Computed values

crystal; symmetry; system; theory; result
AsIMo; R3m; sheet, 1 layer thick; PBE+D3(BJ); cleaving energy 1.01 J/m2
NaNbO₆PbTc; Cm; -; HSE06; computed VBM–CBM gap 1.56 eV
Cs2FeO4; C2/m; -; r2SCAN+U; "largest atomic magnetic moment 1.42 Bohr magnetons; saturation magnetisation μ_0M_s 0.00 T; energy gain of the FM state over the most stable alternative spin configuration -1 meV per magnetic atom"
CdO₈P₂Si; C2/m; -; r2SCAN; "crystal density 4.21 g/cc; energy relative to competing phases 35 meV/atom; cohesion energy 5.30 eV atom⁻¹"